First-principles data

| formula | symmetry | system | lab value | method | result |
|---|---|---|---|---|---|
| RbBe$_{2}$F$_{5}$ | C2, #5 | applied [010]–[100] shear of +4.5% | unstrained RbBe2F5 (phase not stated): refractive index = 1.332 (mean index) | r2SCAN+D4 | wavenumber of the lowest-lying optical phonon at the Brillouin zone centre (negative if imaginary) 60.73 cm^-1; direction-averaged optical dielectric constant 1.855; orientationally averaged refractive index in the long-wavelength limit 1.362 |
| MgCu$_{2}$SiS$_{3}$Se | Cm, #8 | - | - | DFT-r2SCAN | wavenumber of the lowest-lying optical phonon at the Brillouin zone centre (negative if imaginary) 76.51 cm^-1 |